Simulation summary

AgInTe3Zn (Cm) | derived from HSE06, and from the study of doping limits (r2SCAN, against HSE06's band edges) | width of the Fermi-level window between the doping limits 0.87 eV
As2Ba2Ge (P21/c) | derived from HSE06, and from the study of doping limits (r2SCAN, against HSE06's band edges) | width of the Fermi-level window between the doping limits 1.86 eV